DFT results

Calculations on SrIr3Cu2 (P6/mmm) with r2SCAN yield a plasma frequency of 3.35 eV, a rms Fermi velocity of 3.34 ×10⁵ m/s, a resistivity times mean free path of 16.1 ×10⁻¹⁶ Ω m², a lowest plasma frequency of 2.06 eV, a highest plasma frequency of 3.84 eV and a resistivity times mean free path along best axis of 12.5 ×10⁻¹⁶ Ω m². With r2SCAN+rVV10, we obtain for indium tin oxide glass (Sn/(In+Sn) = 0.39) (remark: a learned potential made the glass) a density of 6.852 g/cm³, a Young's modulus of 121.102 GPa, a mean coordination of the cations of 5.796, a mean bond length of 2.125 Å and a formation energy of -1.792 eV/atom.